Q: What does r²SCAN+rVV10 give for Sr6SbAs2P (P21/c)?
A: The electric field gradient V_zz at Sb is 13.4 ×10²¹ V/m², the EFG asymmetry parameter η at the Sb site is 0.67, the Sb quadrupolar coupling constant C_Q (absolute value) is 176 MHz, the highest zero-field quadrupole resonance frequency of the Sb nuclei is 49.1 MHz, the electric field gradient V_zz at As is -4.10 ×10²¹ V/m² and the EFG asymmetry parameter η at the As site is 0.73.